DFT results

When RhPd3As8 (space group R-3) is calculated with GGA-PBEsol, the unit cell volume (hexagonal axes, 36 atoms) is 635.7 Å³.
We ran PET-OMat-S (machine-learned potential) on barium nitride (Ba3N2) (space group P-3m1) and found that its unit cell volume (5 atoms) is 158.8 Å³ and its volume per atom is 31.75 Å³.
We ran r2SCAN+rVV10 on CoGaS3 (space group P321) and found that its unit-cell volume is 1290 Å³ and its number of formula units Z is 14.
When Cd3F2Br4 (space group I4/mmm) is calculated with LDA, the volume of the unit cell (Z = 2) is 520.9 Å³.
We ran r²SCAN on NaBa7Bi3Se3 (space group R3) and found that its cell volume V (hexagonal axes) is 1642 Å³ and its number of formula units Z is 3.
When HfZr3Sn2N2 (space group P3m1) is calculated with GGA-PBEsol, the volume of the conventional unit cell is 133.8 Å³ and the number of formula units Z is 1.
When strontium pyrotantalate (Sr2Ta2O7) (space group Cmc2_1) is calculated with SevenNet-l3i5 (machine-learned potential), the unit cell volume is 635.0 Å³ and the number of formula units Z is 4.
We ran SG4 on AgCuCoSn (space group Pmmm) and found that its unit-cell volume is 57.98 Å³ and its number of atoms in the cell is 4.
We ran LDA on Sb2O2S (space group P21/m) and found that its unit cell volume is 193.9 Å³, its number of formula units Z is 2 and its volume per atom is 19.39 Å³.
We ran SevenNet-0 (machine-learned potential) on MgZr3Ir2NiGa2 (space group Amm2) and found that its conventional cell volume (18 atoms) is 314.6 Å³.
We ran r2SCAN+U on NaNi(SO4)F (space group C2/c) and found that its cell volume V (32 atoms) is 362.6 Å³.
When Ti4GaS8 (space group F-43m) is calculated with HSE06, the unit cell volume (52 atoms) is 970.8 Å³.
We ran PET-OMat-S (machine-learned potential) on Hf2Te (space group I4/mmm) and found that its unit cell volume (6 atoms) is 132.8 Å³ and its volume per atom is 22.13 Å³.
When TiWCuAl (space group F-43m) is calculated with r²SCAN, the volume of the conventional unit cell (16 atoms) is 234.3 Å³ and the volume per atom is 14.64 Å³.
We ran GGA-PBEsol on AlIn2GaAs4 (space group P-42m) and found that its unit cell volume (8 atoms) is 202.9 Å³.
When ZnSnAsP (space group Cc) is calculated with PET-OMat-S (machine-learned potential), the unit cell volume (16 atoms) is 395.4 Å³.
When ordered ZnSe0.2Te0.8 (space group Imm2) is calculated with LDA, the conventional cell volume (20 atoms) is 530.5 Å³.
We ran r²SCAN on Ce2BiN2 (space group I4/mmm) and found that its unit cell volume is 216.6 Å³, its number of formula units Z is 2 and its volume per atom is 21.66 Å³.
When Ba3IrO6 (space group C2/m) is calculated with r²SCAN, the cell volume is 336.4 Å³ and the number of formula units Z is 2.
When Cr2Zn (space group I4/mmm) is calculated with HSE06 (remark: not the ground state; doubtful), the unit cell volume (Z = 2) is 73.50 Å³.
We ran r²SCAN on SrCaIn2Sn8 (space group C2/m) and found that its unit cell volume is 690.6 Å³ and its number of formula units Z is 2.
When SnSi7 (space group Pm) is calculated with PET-OMat-S (machine-learned potential), the conventional cell volume is 176.5 Å³ and the number of formula units Z is 1.
We ran r2SCAN+U on Be4MnO5 (space group P2_1) and found that its cell volume is 311.2 Å³, its number of atoms in the cell is 40 and its volume per atom is 7.780 Å³.
When AgIn2Sn2 (space group Fmm2) is calculated with GGA-PBEsol, the unit-cell volume (Z = 4) is 476.3 Å³.